Simulation summary

crystal	symmetry	functional	remark	result
RbK2Au3As2	R-3m	HSE06	-	theoretical minimum vertical gap between the valence and conduction bands 1.44 eV
NbC/(AlN)_11/GaN structure at ε = −2.2% with In in atomic plane 3 of the channel	-	LDA	planes in order from the GaN	sheet concentration Ns 17.7 10¹²/cm²; lowest buckling distance among the nitride planes 0.58 angstrom; 2DEG depth z_2DEG 5.62 angstrom; sub-band separation 1.19 eV